First-principles data

| compound | space group | method | result |
|---|---|---|---|
| lanthanum chromate(V) | #141 | r2SCAN + SOC | Cr orbital moment for magnetization along the c axis -0.029 μ_B; orbital moment of Cr for a-axis magnetisation -0.007 μ_B |
| MnGaTaO6 | P42nm | r2SCAN + SOC | orbital moment of Mn for a-axis magnetisation -0.022 μ_B |
| ScNi₂Si₃ | #139 | r2SCAN + SOC | Sc orbital moment for magnetization along the c axis 0.002 μ_B; orbital moment of Sc for a-axis magnetisation 0.001 μ_B |
| CuNiPt2O6 | Cmmm | r2SCAN + SOC | m_orb(Cu) for M ∥ b 0.019 μ_B; Cu orbital moment for magnetization along the c axis 0.029 μ_B |
| ScVFe | Imma | r2SCAN + SOC | orbital moment of Sc for a-axis magnetisation -0.002 μ_B; orbital moment of V for a-axis magnetisation -0.018 μ_B; Sc orbital moment for magnetization along the c axis -0.002 μ_B; V orbital moment for magnetization along the c axis -0.017 μ_B |
| Zr₂CoRu | #123 | r2SCAN + SOC | Co orbital moment for magnetization along the c axis 0.052 μ_B; Ru orbital moment for magnetization along the c axis -0.001 μ_B; orbital moment of Co for a-axis magnetisation 0.050 μ_B; orbital moment of Ru for a-axis magnetisation 0.004 μ_B |
| Ba₂LuFeO₆ | #225 | r2SCAN + SOC | O orbital moment for magnetization along [1 1 −1] 0.002 μ_B; O orbital moment for magnetization along [1 −1 0] 0.002 μ_B |
| PdV2S4 | P-1 | r2SCAN + SOC | palladium orbital moment m_orb for the [1 −0.55 −0.23] spin direction 0.002 μ_B; vanadium orbital moment m_orb for the [1 −0.55 −0.23] spin direction -0.026 μ_B |
| CeCo9Si4 | I4/mcm | r2SCAN + SOC | Ce orbital moment for magnetization along the c axis -0.050 μ_B; orbital moment of Ce for a-axis magnetisation -0.093 μ_B |
| HfCoNiPt | #47 | r2SCAN + SOC | Pt orbital moment for magnetization along the c axis 0.029 μ_B |
| Rb₄VTe₄ | #137 | r2SCAN + SOC | V orbital moment for magnetization along the c axis -0.039 μ_B; Te orbital moment for magnetization along the c axis 0.004 μ_B; orbital moment of V for a-axis magnetisation -0.020 μ_B; orbital moment of Te for a-axis magnetisation 0.005 μ_B |
| Co₃PdGa₄ | #47 | r2SCAN + SOC | m_orb(Pd) for M ∥ b 0.004 μ_B; Pd orbital moment for magnetization along the c axis 0.004 μ_B |